Computed values

MACE-MPA-0+D3(BJ) (machine-learned potential) gives chalcopyrite AlCuS$_2$ (I-42d, No. 122) a cell volume V of 290.4 Å³ and a number of formula units Z of 4.
DFT (r2SCAN) gives Si$_2$Sb$_2$H$_7$ (P-1, No. 2) a cell volume V of 418.4 Å³ and a number of atoms in the cell of 22.
r2SCAN+U predicts that ZnFe2(SeO4)4 (P-1) has a cell volume V (46 atoms) of 765.0 Å³.
DFT (r2SCAN) gives Ir2Zn3Sn5 (C2/c) a cell volume V (40 atoms) of 838.4 Å³ and a volume per atom of 20.96 Å³.
PET-MAD-S 1.6 (machine-learned potential) gives Hf$_4$Co$_4$Si$_7$ (I4/mmm, No. 139) a cell volume V of 817.4 Å³, a number of atoms in the cell of 60 and a volume per atom of 13.62 Å³.
DFT (r2SCAN) predicts that Al$_2$SrO$_4$ (P2$_1$, No. 4) has a cell volume V of 383.3 Å³, a number of atoms in the cell of 28 and a volume per atom of 13.69 Å³.
DFT (r2SCAN) gives Al$_3$LaH$_{12}$ (R-3m, No. 166) a cell volume V (hexagonal axes, Z = 3) of 593.8 Å³ and a volume per atom of 12.37 Å³.
DFT (PBEsol) gives Sn$_2$LiBr$_5$ (P1, No. 1) a cell volume V of 254.1 Å³ and a number of formula units Z of 1.
DFT (PBEsol) predicts that AlTa$_8$ (C2/m, No. 12) has a cell volume V (Z = 2) of 315.1 Å³ and a volume per atom of 17.51 Å³.
r2SCAN+D4+SOC gives Ca2CuAuGa (Cm) a cell volume V (Z = 2) of 213.1 Å³.
DFT (LDA) predicts that SnMg$_4$SiO$_8$ (F-43m, No. 216) has a cell volume V of 573.0 Å³ and a number of formula units Z of 4.
DFT (r2SCAN) predicts that Ta$_{10}$Si$_6$C (P-31m, No. 162) has a cell volume V (Z = 1) of 256.2 Å³.
r2SCAN+D4 predicts that RaHf (P4/nmm) has a cell volume V (4 atoms) of 148.0 Å³.
DFT (PBEsol) predicts that LiAgCl2 (P4/mmm) has a cell volume V of 76.14 Å³ and a number of atoms in the cell of 4.
r2SCAN+D3(BJ)-ATM predicts that In$_2$Sc$_4$Y$_2$PN (I4/mmm, No. 139) has a cell volume V (20 atoms) of 435.5 Å³.
r2SCAN+rVV10 predicts that PaTl$_2$NaTe$_4$ (P2/m, No. 10) has a cell volume V of 274.7 Å³, a number of formula units Z of 1 and a volume per atom of 34.34 Å³.
DFT (PBE) predicts that tetragonal ThAs$_2$ has a cell volume V of 145.4 Å³ and a number of atoms in the cell of 6.
DFT (PBEsol) gives Ag2CuMg (Pmm2) a cell volume V (4 atoms) of 63.09 Å³.
r2SCAN+rVV10 gives Sc5Te4Se4 (P2/c) a cell volume V of 707.5 Å³, a number of atoms in the cell of 26 and a volume per atom of 27.21 Å³.
r2SCAN+D3(BJ) gives Al$_4$B$_4$N$_7$Sb (Pmm2, No. 25) a cell volume V (Z = 1) of 207.8 Å³.
DFT (PBE) predicts that HoCr2Al10 (Cmcm) has a cell volume V of 858.0 Å³ and a number of atoms in the cell of 52.
r2SCAN+D3(BJ) predicts that Y$_4$SeS$_3$Cl$_4$ (Fmm2, No. 42) has a cell volume V of 1298 Å³ and a number of formula units Z of 4.
r2SCAN+rVV10 gives Po3Se4 (P-1) a cell volume V of 211.7 Å³, a number of formula units Z of 1 and a volume per atom of 30.24 Å³.
r2SCAN+rVV10 gives YLaSb (I4/mmm, No. 139) a cell volume V (12 atoms) of 351.4 Å³ and a volume per atom of 29.28 Å³.